Computed values

With r²SCAN with hybrid band edges, we obtain for amorphous La0.6P0.4O1.16N0.5 on 4H-SiC (remark: a learned potential made the glass; this method failed a lab check: barrier for electrons) an electron injection barrier of 1.33 eV.
With r²SCAN+U, we obtain for CsMo(SO4)2 (P-3) a 2p-projected electron count per O site in the occupied bands of 4.9 and a centre of gravity of the occupied O 2p states with respect to the top of the valence band of -4.08 eV.